Computed values

At the r2SCAN meta-GGA level, orthorhombic ZrTiB$_4$ (space group Pmmm) shows a magnetic moment of 0.00 μB per formula unit.